Calculated properties

When NaCoAsCl₆ (space group P312) is calculated with r²SCAN+U, the energy above hull is 59 meV/atom and the density is 2.84 g/cm³.
We ran r²SCAN+rVV10 on Ba3YAs3 (space group P21/c) and found that its energy above hull is 74 meV/atom, its cohesive energy is 4.30 eV/atom and its density is 4.66 g/cm³.
We ran r²SCAN+U on CrTiO₄ (space group C2/m) and found that its energy above hull is 85 meV/atom and its density is 3.95 g/cm³.
When CuAlTeS (space group Cc) is calculated with r2SCAN, the energy above hull is 45 meV/atom, the cohesive energy is 3.83 eV/atom, the density is 4.62 g/cm³ and the formation energy with spin-orbit coupling is -0.647 eV/atom.
We ran r²SCAN+rVV10 on KOsCl₆ (space group R3̄) and found that its energy above hull is 10 meV/atom, its cohesive energy is 3.31 eV/atom, its density is 3.68 g/cm³ and its formation energy with spin-orbit coupling is -1.139 eV/atom.
We ran r²SCAN+U+rVV10 on CuSiF₆·4H₂O (space group P2₁/c) and found that its energy above hull is 0.0 meV/atom and its density is 2.75 g/cm³. When CuSiF6·4H2O (P21/c) is measured, the density is 2.535 g/cm³ (monoclinic).
We ran r²SCAN+U on PbCo₂(HPO₄)(PO₄)(OH)·H₂O (space group P2₁/m) and found that its energy above hull is 0.0 meV/atom, its density is 4.78 g/cm³ and its formation energy with spin-orbit coupling is -1.761 eV/atom.
We ran r²SCAN+rVV10 on AgMgGaSe₃ (space group Cm) and found that its energy above hull is 37 meV/atom, its cohesive energy is 3.48 eV/atom and its density is 4.84 g/cm³.
When C16H16N2O5S (space group P-1) is calculated with r²SCAN+rVV10, the energy above hull is 214 meV/atom, the cohesive energy is 4.96 eV/atom and the density is 1.55 g/cm³.
We ran r²SCAN+rVV10 on CsK2TeCl (space group Cmcm) and found that its energy above hull is 74 meV/atom, its cohesive energy is 2.89 eV/atom, its density is 2.89 g/cm³ and its formation energy with spin-orbit coupling is -1.600 eV/atom.
When Cs₂KIrF₆ (space group Fm3̄m) is calculated with r2SCAN, the energy above hull is 0.0 meV/atom, the cohesive energy is 4.02 eV/atom, the density is 5.39 g/cm³ and the formation energy with spin-orbit coupling is -2.565 eV/atom.
When MnZr₂TaO₈ (space group C2/m) is calculated with r²SCAN+U, the energy above hull is 56 meV/atom, the density is 6.27 g/cm³ and the formation energy with spin-orbit coupling is -3.221 eV/atom.
We ran r²SCAN+rVV10 on C₁₃H₂₀O₆S (space group P1̄) and found that its energy above hull is 151 meV/atom, its cohesive energy is 4.57 eV/atom and its density is 1.61 g/cm³.
When Ca₃PtP₂ (space group Pnma) is calculated with r2SCAN, the energy above hull is 56 meV/atom, the cohesive energy is 4.35 eV/atom, the density is 4.60 g/cm³ and the formation energy with spin-orbit coupling is -1.217 eV/atom.
When SnO₂Se₂Cl₈ (space group C2/c) is calculated with r²SCAN+rVV10, the energy above hull is 0.0 meV/atom, the cohesive energy is 2.79 eV/atom, the density is 2.97 g/cm³ and the formation energy with spin-orbit coupling is -0.857 eV/atom.
We ran r2SCAN on SrIn2F6 (space group C2/c) and found that its energy above hull is 91 meV/atom, its cohesive energy is 4.33 eV/atom and its density is 3.91 g/cm³.
When CaSnO₂S (space group P4mm) is calculated with r2SCAN, the energy above hull is 22 meV/atom, the cohesive energy is 4.88 eV/atom, the density is 4.33 g/cm³ and the formation energy with spin-orbit coupling is -2.080 eV/atom.
We ran r2SCAN on Ba3Be2[B4O9(OH)](BO3) (space group Cm) and found that its energy above hull is 36 meV/atom, its cohesive energy is 6.30 eV/atom and its density is 3.92 g/cm³.
When double perovskite NaCa₂IO₆ is calculated with r2SCAN, the energy above hull is 0.0 meV/atom, the cohesive energy is 4.34 eV/atom, the density is 4.27 g/cm³ and the formation energy with spin-orbit coupling is -1.974 eV/atom.
When ordered inverse spinel manganese orthotitanate is calculated with r²SCAN+U, the energy above hull is 0.0 meV/atom and the density is 4.51 g/cm³. Measurements on it find a density of 4.49 g/cm³ (α).
We ran r²SCAN+U on TiNbO₄ (space group Cm) and found that its energy above hull is 24 meV/atom and its density is 5.05 g/cm³.
When Na₅AgAs₂ (space group P6₃/mmc) is calculated with r²SCAN+rVV10, the energy above hull is 34 meV/atom, the cohesive energy is 2.33 eV/atom and the density is 3.13 g/cm³.
When CrPSeS₃ (space group C2/m) is calculated with r²SCAN+rVV10, the energy above hull is 3 meV/atom, the cohesive energy is 3.78 eV/atom and the density is 3.42 g/cm³.
We ran r2SCAN on AgNi(SO₄)₂ (space group P1̄) and found that its energy above hull is 0.0 meV/atom, its cohesive energy is 4.23 eV/atom and its density is 4.12 g/cm³.